Calculated properties

compound, space group, case, functional, remark, result, observed
Sn3S4, C2/m, -, r2SCAN with spin–orbit coupling, "The undoped crystal's own electrons and holes change the coefficient by 10 μV/K or more up to 10¹⁸ per cm³ at 600 K and up to 10¹⁹ at 900 K, and the second set's often at heavier doping and lower temperature too. Those values, of which some even have their sign reversed, hang on the gap, and on giving electrons and holes the same relaxation time. r2SCAN usually makes a gap too narrow. HSE06 gives these bands a gap of 0.73 eV", thermoelectric power of the undoped crystal along its least conducting principal axis at 300 K -60 uV/K; thermoelectric power of the undoped crystal along its least conducting principal axis at 600 K -175 uV/K; thermoelectric power of the undoped crystal along its least conducting principal axis at 900 K -217 uV/K, -
KCe2Br6, C2/m, -, DFT-HSE06, -, max. abs. magnetic moment per Ce atom (within atomic spheres) 1.29 Bohr magnetons, -
LaV2O6(IO3), Pbcm, point defect Zr_La, r2SCAN with HSE06 band edges, -, luminescence band width at 300 K for capture of a hole by the defect with charge 0 0.53 eV, -
TlCrBr2F, P4/mmm, -, r2SCAN+U+rVV10, -, number of electrons in occupied 4p states per Br atom 5.4; centre of gravity of the occupied Br 4p states with respect to the Fermi energy -4.01 eV; number of electrons in occupied 2p states per F atom 5.7; centre of gravity of the occupied F 2p states with respect to the Fermi energy -6.69 eV, -
La5Sn3Cl, P6_3/mcm, -, DFT-r2SCAN, -, optical reflectivity R at 450 nm 41 %; optical reflectivity R at 550 nm 47 %; optical reflectivity R at 633 nm 43 %; optical reflectivity R at 650 nm 43 %, -
Zr2Rh2In, P4/mbm, -, DFT-r2SCAN, "metallic, and in good metals electrons carry most of the heat", B/G 2.88; longitudinal sound velocity vL 5.00 km/s; transverse sound velocity 2.43 km/s; average elastic wave velocity vm 2.74 km/s; Debye temperature TD 307 K; minimum lattice thermal conductivity 0.78 W/m-K, -
Ta2Ni3Be, P63/mmc, -, DFT-r2SCAN, -, first-step aluminum uptake by weight of starting material 1.5 %, -
As4Se3, R-3m, "point defect Pb_As (3-fold site), 1 out of 28", HSE06+D3(BJ), doubtful: it includes the strain energy of another functional's geometry, ΔE_sub 0.26 eV, -
PrPt2, Fd-3m, -, DFT-r2SCAN, -, mean net atomic charge of Pr from Bader analysis 1.59 e; mean net atomic charge of Pt from Bader analysis -0.79 e, -
MgZr4In, Cmmm, -, DFT-r2SCAN, -, σ_abs/V for a small spherical nanoparticle in water at λ = 400–700 nm 15 μm²/μm³; σ_abs/V for a small spherical nanoparticle in water at λ = 700–1350 nm 4.7 μm²/μm³, -
Sc2WRu5Si2, P4/mbm, -, DFT-r2SCAN, -, electronic density of states N(EF) with SO coupling 0.10 per eV per atom; cohesive energy Ec including the spin-orbit interaction 6.19 eV/atom, -
BaTi4O9, Pmmn, -, DFT-r2SCAN, -, shortest Ti–O bond length 1.75 angstrom; shortest Ba–O bond length 2.84 angstrom, -
LiGeBr3, R3c, -, r2SCAN with spin–orbit coupling, -, spin-orbit-induced spin splitting in the valence band 13 meV; linear spin-splitting coefficient for holes 0.27 eV Å; spin splitting ΔCB 24 meV; spin-splitting strength α in the conduction band 0.26 eV Å, -
GaSb, F-43m, same cell size and shape as InSb, DFT-PBEsol, -, isotropic aggregate VP 3.239 km/s; polycrystalline shear wave velocity 2.203 km/s; Debye temperature derived from elastic moduli 220.1 K, "unstrained GaSb (zincblende, F-43m): Debye temperature = 269 K (calorimetric, low-temperature limit)"
Cd2Hg2ZnSe2S3, Cm, -, Stillinger-Weber (force field), -, Hill shear modulus 29.63 GPa; modulus of elasticity (Hill average) 76.79 GPa; highest Gamma-point phonon wavenumber of the calculated cell 416.7 cm-1; ΔH_mix relative to Cd2Hg2ZnS5 (Cm) and Cd2Hg2ZnSe5 (Cm) 6.344 meV atom⁻¹; ν (Hill average) 0.296; isotropic aggregate VP 4.035 km/s, -
Hf3Ge2 on CdSe(0001), -, -, r2SCAN with HSE06 band edges, this method failed its lab check, electron Schottky barrier -0.35 eV; hole Schottky barrier 1.76 eV, -
Ag3Hg2In3Te8, P-4, -, r2SCAN with spin–orbit coupling, "The undoped crystal's own electrons and holes change the coefficient by 10 μV/K or more up to 10¹⁸ per cm³ at 300 K, up to 10¹⁹ at 600 K and up to 10¹⁹ at 900 K, and the second set's often at heavier doping and lower temperature too. Those values, of which some even have their sign reversed, hang on the gap, and on giving electrons and holes the same relaxation time. r2SCAN usually makes a gap too narrow. HSE06 gives these bands a gap of 0.48 eV", Seebeck coefficient S of the undoped material at 300 K -158 uV/K; Seebeck coefficient S of the undoped material at 600 K -102 uV/K; Seebeck coefficient S of the undoped material at 900 K -88 uV/K, -
K2P3, Fmmm, -, r2SCAN+rVV10, -, conduction-band effective mass along c 0.31 mₑ; electron effective mass along [100] 1.2 mₑ; electron effective mass along b 1.4 mₑ, -
Pd3In2P, Cmcm, -, DFT-r2SCAN, -, electronic density of states at the Fermi level N(EF) 0.37 per eV per atom, -
WCrMnAl, F-43m, -, r2SCAN with spin–orbit coupling, -, orbital moment per W atom (M ∥ a) -0.041 Bohr magnetons; orbital moment per Mn atom (M ∥ a) 0.041 Bohr magnetons; orbital moment per Al atom (M ∥ a) 0.008 Bohr magnetons, -
CoPtF6, R-3, absolute temperature 300 K, r2SCAN+U, -, median free path of the heat carriers 31 nm; median speed of heat-carrying phonons 2.7 km/s; median lifetime of heat-carrying phonons 10 ps, -
ScCrAsO6, P4_2nm, -, r2SCAN+U, -, Curie point 26 K; TMF 35 K; Curie-Weiss temperature θCW 35 K; magnon band width 20 meV; spin-wave stiffness 34 meV Å²; exchange stiffness constant Aex 0.30 pJ/m, -
C12H15ClN2OS, P-1, -, r2SCAN+rVV10, -, calculated electronic band gap 3.33 eV, -
La3YIn4, P4/mmm, "point defect In_La⁰ (8-fold site), supercell of 32 atoms", DFT-r2SCAN, -, "avg. 1NN radial relaxation around the defect (+ outward, − inward) -0.206 angstrom; maximum displacement of a host atom from its unrelaxed position 0.208 angstrom", -
crednerite CuMnO2, -, temperature: 300, Boltzmann equation in the hybrid HSE06, -, "mode-averaged relative phonon linewidth ⟨Γ/ω⟩ (HSE06 + BTE, 300 K) 1.67 %; ratio of coherences' conductivity κC to total lattice thermal conductivity at 300 K (Boltzmann equation, HSE06) 0.53 %", -
Lu2TiO5, Pnma, -, DFT-r2SCAN, -, band gap pressure coefficient 3.9 meV/GPa; calculated bandgap volume deformation potential αV -0.60 eV; calculated V(∂Eg^dir/∂V) -0.36 eV; incompressibility K 156 GPa, -
Zr3SnCN, P-3m1, -, DFT-r2SCAN, -, CIELAB lightness L* 80; a* coordinate in CIELAB color space -1; b* (CIELAB color) 5; colour coordinate C* (CIELAB) 5, -
Mg3V2O8, R-3m, "point defect Al_Mg, at the defect's most favorable μ limit", r2SCAN with HSE06 band edges, further charges may be stable, formation energy with the Fermi level at midgap 0.12 eV, -
Li2CeBiS4, P2/m, -, DFT-r2SCAN, -, saturation magnetization 0.066 T, -
KGaH4, Pnma, electrons in the conduction band, HSE06 with spin–orbit coupling, -, Seebeck coefficient at 300 K and a carrier concentration of 1e+18 cm⁻³ -635 uV/K; Seebeck coefficient at 300 K and a carrier concentration of 1e+19 cm⁻³ -438 uV/K; Seebeck coefficient at 300 K and a carrier concentration of 1e+20 cm⁻³ -249 uV/K; Seebeck coefficient at 300 K and a carrier concentration of 1e+21 cm⁻³ -91 uV/K, -
CoNb8N9, P-6m2, "double counting: following, bands: pbesol, kelvin: 600", "PBEsol+DMFT at 600 K, paramagnetic", -, paramagnetic DMFT band gap 0.0 eV; DMFT mass renormalization 1.50; γ_DMFT per f.u. 11.2 mJ/(mol K²); largest screened local moment along one axis from paramagnetic DMFT 0.60 Bohr magnetons; largest equal-time local moment ⟨m_z²⟩^(1/2) from dynamical mean-field theory (DMFT) 1.62 Bohr magnetons, -
C16H30Si2, P-1, -, r2SCAN+rVV10, -, mean Bader basin volume V_Bader of Si 4.6 Å^3; mean Bader basin volume V_Bader of C 12.4 Å^3; mean Bader basin volume V_Bader of H 7.2 Å^3, -